Computed values

Co1 La2 O12 Sr2 W2 (space group R-3m, rhombohedral) by r²SCAN+U → Co atomic magnetic moment μ(Co) 2.59 Bohr magnetons